Computed values

Calculations on MgZr2O5 (Cmcm) with DFT (r2SCAN) yield a heat capacity at 50 K and constant volume of 16.0 J/(mol K), a heat capacity at 100 K and constant volume of 56.0 J/(mol K), a heat capacity at 200 K and constant volume of 119.2 J/(mol K), a heat capacity at 298 K and constant volume of 152.0 J/(mol K), a heat capacity at 600 K and constant volume of 184.8 J/(mol K) and a heat capacity at 1000 K and constant volume of 193.6 J/(mol K).
Calculations on TbRhO3 (Pnma) with DFT (r2SCAN) yield a heat capacity at 50 K and constant volume of 16.0 J/(mol K), a heat capacity at 100 K and constant volume of 41.0 J/(mol K), a heat capacity at 200 K and constant volume of 77.0 J/(mol K), a heat capacity at 298 K and constant volume of 96.5 J/(mol K), a heat capacity at 600 K and constant volume of 116.0 J/(mol K) and a heat capacity at 1000 K and constant volume of 121.5 J/(mol K).